Computed values

rhombohedral Hf₂WAl₃ (space group R3̄m, #166) by DFT-r2SCAN → energy above hull 23 meV/atom, cohesive energy 5.65 eV/atom, states at Fermi level 0.56 per eV per atom, unenhanced Sommerfeld coefficient 7.92 mJ/(mol K²), density 9.88 g/cm³, formation energy with spin-orbit coupling -0.404 eV/atom
Au2InGa3 (space group P-4m2) by DFT-r2SCAN → energy above hull 23 meV/atom, cohesive energy 3.18 eV/atom, states at Fermi level 0.30 per eV per atom, unenhanced Sommerfeld coefficient 4.20 mJ/(mol K²), density 9.83 g/cm³, formation energy with spin-orbit coupling -0.247 eV/atom
tetragonal W₂CoRh (space group P4/mmm, #123) by DFT-r2SCAN → energy above hull 95 meV/atom, cohesive energy 6.53 eV/atom, states at Fermi level 0.45 per eV per atom, unenhanced Sommerfeld coefficient 4.28 mJ/(mol K²), density 15.76 g/cm³, formation energy with spin-orbit coupling 0.010 eV/atom
tetragonal FePdPtCu (space group I4̄m2, #119) by DFT-r2SCAN → energy above hull 0.0 meV/atom, cohesive energy 4.84 eV/atom, states at Fermi level 0.40 per eV per atom, unenhanced Sommerfeld coefficient 3.72 mJ/(mol K²), density 12.86 g/cm³, formation energy with spin-orbit coupling -0.249 eV/atom
tetragonal Ni₂Pt₆Zn (space group P4₂/mnm, #136) by DFT-r2SCAN → energy above hull 22 meV/atom, cohesive energy 5.20 eV/atom, states at Fermi level 0.71 per eV per atom, unenhanced Sommerfeld coefficient 15.12 mJ/(mol K²), density 17.7 g/cm³, formation energy with spin-orbit coupling -0.197 eV/atom
BaCa3Pt (space group Pm-3m) by DFT-r2SCAN → energy above hull 32 meV/atom, cohesive energy 3.28 eV/atom, states at Fermi level 0.62 per eV per atom, unenhanced Sommerfeld coefficient 7.30 mJ/(mol K²), density 3.93 g/cm³, formation energy with spin-orbit coupling -0.463 eV/atom
trigonal In₂Se (space group P3̄m1, #164) by r2SCAN+rVV10 → energy above hull 49 meV/atom, cohesive energy 3.05 eV/atom, states at Fermi level 0.29 per eV per atom, unenhanced Sommerfeld coefficient 2.07 mJ/(mol K²), density 6.41 g/cm³ [observed: In2Se (phase not stated): density = 6.17 g/cm³]
hexagonal HfZnAl (space group P6₃/mmc, #194) by DFT-r2SCAN → energy above hull 23 meV/atom, cohesive energy 4.22 eV/atom, states at Fermi level 0.32 per eV per atom, unenhanced Sommerfeld coefficient 2.25 mJ/(mol K²), density 8.88 g/cm³, formation energy with spin-orbit coupling -0.412 eV/atom